Simulation summary

Compound & Symmetry & Case & Theory & Calculated band gap [eV] \\
\hline
BaCoIn$_{3}$ & Pm-3m & fixed BaRuIn$_{3}$ cell & AM05 & 0.00 \\